{"formula": "lithium cerium actinium selenide Li2CeAcSe4", "sg": "P2/m, #10", "xc": "r2SCAN+rVV10", "Ce local moment [μB]": 1.01}
{"formula": "Hg3GeO4", "sg": "P1, #1", "xc": "HSE06", "photon energy at which the absorption coefficient reaches 10 μm⁻¹ [eV]": 3.461, "reflectance R at λ = 589 nm [%]": 15.38, "n at 589 nm": 2.290, "absorption index k at 589 nm": 0.000, "n at 193 nm": 1.853, "absorption index k at 193 nm": 1.061}
{"formula": "potassium cerium mercury selenide K3Ce3HgSe8", "sg": "C2/m, #12", "xc": "r2SCAN+rVV10", "nearest-neighbour Hg–Se distance [Å]": 2.58, "nearest-neighbour Ce–Se distance [Å]": 2.83, "nearest-neighbour K–Se distance [Å]": 3.23}
{"formula": "half-Heusler VCoSn", "sg": "F-43m, #216", "xc": "r²SCAN", "volume [Å^3/atom]": 15.9}